At the PBEsol level, scheelite-type CaMoO4 (I41/a) shows a cell volume (24 atoms) of 306.2 Å³ and a volume per atom of 12.76 Å³. According to PBEsol, Lu3As2Se (P-3m1) has a volume of the conventional unit cell (Z = 1) of 132.0 Å³ and a volume per atom of 22.00 Å³. According to HSE06+D3, CdIn4Sb4S (R3m) has a unit-cell volume (hexagonal axes, Z = 3) of 952.5 Å³. At the r2SCAN level, inverse spinel cadmium orthostannate (Imma) shows a unit cell volume of 392.3 Å³ and a number of atoms in the cell of 28. According to HSE06, Sc6SnTe4S (C2/m) has a volume of the conventional unit cell of 573.3 Å³, a number of atoms in the cell of 24 and a volume per atom of 23.89 Å³. According to PET-OMAD-S (machine-learned potential), anatase-type ZrO2 (I41/amd) has a cell volume of 169.9 Å³ and a number of atoms in the cell of 12. According to PBEsol, Cd2Pb (Fm-3m) has a cell volume (Z = 4) of 335.1 Å³. According to r2SCAN, NaNbSe2 (R3m) has a cell volume (hexagonal axes) of 244.8 Å³, a number of atoms in the cell of 12 and a volume per atom of 20.40 Å³. At the PBEsol level, CoNi5 (P4/mmm) shows a volume of the unit cell of 62.28 Å³ and a number of atoms in the cell of 6. At the rev-vdW-DF2 level, PdBi2S6 (C2/m) shows a unit cell volume (18 atoms) of 423.1 Å³. According to HSE06, La3VO6 (Cmc21) has a volume of the unit cell of 636.4 Å³, a number of atoms in the cell of 40 and a volume per atom of 15.91 Å³. According to r2SCAN+rVV10, LiInO2 (lithium indate) (R-3m) has a unit cell volume (hexagonal axes, 12 atoms) of 129.1 Å³. At the PBEsol level, NbWO5 (I4mm) shows a volume of the unit cell (Z = 2) of 254.1 Å³. At the r2SCAN level, Mn2Al3Si2 (Cm) shows a unit cell volume of 184.5 Å³, a number of formula units Z of 2 and a volume per atom of 13.18 Å³. According to MS-PBEl, ordered Ta0.5Nb2.5Co (I4/mmm) has a unit-cell volume (16 atoms) of 254.9 Å³. According to HSE06, AgAuZnSiSe4 (I-4) has a cell volume V of 386.8 Å³ and a number of atoms in the cell of 16.